Calculated properties

| compound | space group | case | functional | remark | surface energy [J/m²] |
|---|---|---|---|---|---|
| MnHfN2(120) | Pna21, No. 33 | - | r2SCAN | - | 1.77 |
| LaRuSn(001) | C2/m, No. 12 | 9.9 Å film | r2SCAN | - | 0.78 |
| NiAs-type MnSb(20-21) | - | - | r2SCAN | - | 0.81 |
| Pt8Cd(100) | I4/mmm, No. 139 | - | r2SCAN | - | 1.82 |
| PtInSn(211) | F-43m, No. 216 | - | r2SCAN | - | 1.01 |
| C20H4B2F10(10-2) | P-1, No. 2 | - | r2SCAN+rVV10 | - | 0.13 |
| 2H Cu3Al martensite(001) | - | - | r2SCAN | - | 1.45 |
| SrRh2Sn2 | P4/nmm | (100) surface, 9.0 Å film | HSE06 | doubtful: it includes the strain energy of another functional's geometry | 1.02 |
| CaCrO4 | I41/a | (001) surface, no spin | r2SCAN | - | 0.48 |
| RhPd2Be3(11-20) | P-3m1, No. 164 | - | r2SCAN | - | 2.20 |
| InSb(210) | - | - | r2SCAN+rVV10 | - | 0.66 |
| Rh5Si4(50-2) | P21/m, No. 11 | - | r2SCAN | - | 1.99 |